Calculated properties

InAsSe3 (Cmc21, No. 36), Se-site F, Wyckoff position 4a at (0, 0.42, 0.32), chemical potentials most favourable to the defect by r2SCAN+rVV10 with HSE06 band edges (remark: further charges may be stable) → defect formation energy of the +1 charge state for EF at the valence band edge -0.04 eV, defect formation energy of the 0 charge state for EF at the valence band edge 1.18 eV